Computed values

## MoTe2 monolayer supported on AuAl2 (111)
r²SCAN+rVV10 results
unrelaxed work of separation: 0.628 J/m²
spacing: 2.77 Å
work function of the contact: 4.46 eV

## WSe2 monolayer supported on Pt (100)
r²SCAN+rVV10 results
unrelaxed work of separation: 1.320 J/m²
spacing: 2.42 Å
work function of the contact: 5.792 eV
change of vacuum level on adding the sheet: -1.276 eV

## monolayer antimonene on graphite
r²SCAN+rVV10 results
unrelaxed work of separation: 0.250 J/m²
spacing: 3.68 Å
work function of the contact: 4.31 eV
change of vacuum level on adding the sheet: 0.326 eV

## arsenene monolayer supported on Sn (100)
r²SCAN+rVV10 results
unrelaxed work of separation: 0.397 J/m²
spacing: 3.137 Å
work function of the contact: 4.141 eV

## monolayer PbI2 on CoSi2(110)
r²SCAN+rVV10 results
unrelaxed work of separation: 0.254 J/m²
spacing: 3.49 Å
work function of the contact: 4.98 eV
change of vacuum level on adding the sheet: -0.322 eV

## ZrNCl monolayer supported on Nb2CS2
r²SCAN+rVV10 results
unrelaxed work of separation: 0.258 J/m²
spacing: 3.315 Å
work function of the contact: 5.671 eV
change of vacuum level on adding the sheet: -0.096 eV

## WSe2 monolayer supported on Y (10-10)
r²SCAN+rVV10 results
remark: the sheet didn't stay whole
unrelaxed work of separation: 2.04 J/m²
spacing: 2.08 Å
work function of the contact: 3.49 eV
change of vacuum level on adding the sheet: 1.03 eV